DFT results

[DFT (r2SCAN)] Ir₅Ti₄Y [P4/mmm, tetragonal]: E above hull = 62 meV atom⁻¹, cohesive energy (E_coh) = 6.75 eV/atom, electronic density of states at the Fermi level N(EF) = 0.81 per eV per atom, band value of the electronic specific heat coefficient = 19.2 mJ/(mol K²), volumetric mass density = 12.97 g/cm³, energy of formation including the spin-orbit interaction = -0.895 eV/atom
[r2SCAN+rVV10, harmonic, at constant volume] HoZnAsO [R-3m]: constant-volume heat capacity at 298 K (r2SCAN, harmonic approximation) = 89.6 J/(mol K)
[DFT (r2SCAN)] Pb2Sb2O7 [Ima2]: heat capacity at constant volume (50 K) = 53 J/(mol K), heat capacity at constant volume (100 K) = 107 J/(mol K), heat capacity at constant volume (200 K) = 180 J/(mol K), heat capacity at constant volume (298 K) = 219 J/(mol K), heat capacity at constant volume (600 K) = 257 J/(mol K), heat capacity at constant volume (1000 K) = 267 J/(mol K) [observed: Pb2Sb2O7 (phase not stated): heat capacity = 215 J/(mol K) (298.15 K)]
[r2SCAN+rVV10] CaLa2GaN [P4/mmm]: E above hull = 0.0 meV atom⁻¹, cohesive energy (E_coh) = 4.65 eV/atom, electronic density of states at the Fermi level N(EF) = 0.32 per eV per atom, band value of the electronic specific heat coefficient = 3.80 mJ/(mol K²), volumetric mass density = 5.40 g/cm³
[DFT (r2SCAN)] Ti2VAl3 [Cmmm]: E above hull = 7 meV atom⁻¹, cohesive energy (E_coh) = 4.55 eV/atom, electronic density of states at the Fermi level N(EF) = 0.47 per eV per atom, band value of the electronic specific heat coefficient = 6.60 mJ/(mol K²), volumetric mass density = 4.03 g/cm³
[DFT (r2SCAN)] RhRu₃La₂Si₄ [P4̄m2, tetragonal]: E above hull = 0.0 meV atom⁻¹, cohesive energy (E_coh) = 6.09 eV/atom, electronic density of states at the Fermi level N(EF) = 0.43 per eV per atom, band value of the electronic specific heat coefficient = 10.1 mJ/(mol K²), volumetric mass density = 7.42 g/cm³
[DFT (r2SCAN)] GaPt₁₄Pd [Amm2, orthorhombic]: E above hull = 38 meV atom⁻¹, cohesive energy (E_coh) = 5.49 eV/atom, electronic density of states at the Fermi level N(EF) = 1.52 per eV per atom, band value of the electronic specific heat coefficient = 57.4 mJ/(mol K²), volumetric mass density = 19.82 g/cm³, energy of formation including the spin-orbit interaction = -0.087 eV/atom
[PBEsol+DMFT] Sn₂VS₄Se₂ [C2/m, monoclinic], at the lattice parameters of TaSn₂S₄Se₂: linear specific heat coefficient γ = 39.798 mJ/(mol K²)
[DFT (r2SCAN)] YMnRh2 [Fm-3m]: E above hull = 31 meV atom⁻¹, cohesive energy (E_coh) = 5.18 eV/atom, electronic density of states at the Fermi level N(EF) = 0.45 per eV per atom, band value of the electronic specific heat coefficient = 4.28 mJ/(mol K²), volumetric mass density = 8.58 g/cm³
[DFT (r2SCAN)] In₈MgSr₂ [P4/mmm, tetragonal]: E above hull = 93 meV atom⁻¹, cohesive energy (E_coh) = 2.52 eV/atom, electronic density of states at the Fermi level N(EF) = 0.46 per eV per atom, band value of the electronic specific heat coefficient = 12.0 mJ/(mol K²), volumetric mass density = 6.07 g/cm³
[DFT (r2SCAN)] PdNiNb₂ [P4/mmm, tetragonal]: E above hull = 88 meV atom⁻¹, cohesive energy (E_coh) = 5.60 eV/atom, electronic density of states at the Fermi level N(EF) = 0.81 per eV per atom, band value of the electronic specific heat coefficient = 7.64 mJ/(mol K²), volumetric mass density = 9.65 g/cm³
[PBEsol+DMFT] NbSc₂B₆ [P6/mmm, hexagonal]: linear specific heat coefficient γ = 4.077 mJ/(mol K²)